| Compound | Space group | Functional | Result |
|---|---|---|---|
| La4Mn3TiO12 | P-1, no. 2 | r2SCAN+U | mean Bader effective charge Q_B of La 2.15 e; mean Bader effective charge Q_B of Mn 1.71 e; mean Bader effective charge Q_B of Ti 2.35 e; mean Bader effective charge Q_B of O -1.34 e |
| KNa3Zr2Se6 | C2/m, no. 12 | r2SCAN+rVV10 | mean Bader effective charge Q_B of K 0.76 e; mean Bader effective charge Q_B of Na 0.86 e; mean Bader effective charge Q_B of Zr 2.09 e; mean Bader effective charge Q_B of Se -1.25 e |